According to DFT (r2SCAN), TiNb2O6 in P321 has a magnetic moment of 2.00 μB/formula unit.
At the r²SCAN+rVV10 level, RbKNaAlH₂F₄ in #131 shows a magnetic moment of 0.00 μB/formula unit.
According to r²SCAN+rVV10, Sr₂La₂MgTi₃O₁₂ in #1 has a magnetic moment of 0.00 μB/formula unit.
According to DFT (r2SCAN), BaPt₂Bi in #194 has a magnetic moment of 0.00 μB/formula unit.